Computed values

## Ac1 Li2 S4 Sb1 (C2, no. 5)
r2SCAN with spin-orbit coupling results
fraction of the CBM spin texture along a single axis (r2SCAN): 100 %
r2SCAN spin splitting at the conduction band minimum: 60 meV
uniaxial share of the spin texture around the valence band maximum, calculated with r2SCAN: 81 %
r²SCAN spin-splitting energy ΔE at the VBM: 10 meV
linear spin-splitting coefficient at the conduction band minimum (r2SCAN): 0.98 eV Å

## Ca1 Ga1 H1 Si1 (P3m1, no. 156)
r2SCAN with spin-orbit coupling results
fraction of the CBM spin texture along a single axis (r2SCAN): 99 %
r2SCAN spin splitting at the conduction band minimum: 1 meV
uniaxial share of the spin texture around the valence band maximum, calculated with r2SCAN: 50 %
r²SCAN spin-splitting energy ΔE at the VBM: 0.000 meV
Rashba coupling strength α<sub>R</sub> at the bottom of the conduction band in r2SCAN: 0.18 eV Å